First-principles data

## hexagonal cobalt tantalum sulfide (Co2Ta9S6) (#189), (10-10) surface, Ta-terminated, with Ta and S beneath
r²SCAN results
work function Φ: 3.37 eV